When S4Y2Zn (space group Pnma, orthorhombic) is calculated with DFT-r2SCAN, the electron Frohlich coupling is 1.76, the electron polaron binding is 71 meV, the electron polaron mass is 0.98 m_e, the hole Frohlich coupling is 1.74, the hole polaron binding is 70 meV and the hole polaron mass is 1.0 m_e.
We ran DFT-r2SCAN on InGa7N8 (space group Cm) (at 300 K) and found that its lattice thermal conductivity is 95 W/(m K), its isotopically pure lattice thermal conductivity is 110 W/(m K), its lattice thermal conductivity in 100 nm grains is 26 W/(m K), its lattice thermal diffusivity is 38 mm²/s, its isochoric heat capacity is 2.50 MJ/(m³ K) and its heat capacity weighted anharmonic linewidth percent of frequency is 0.22.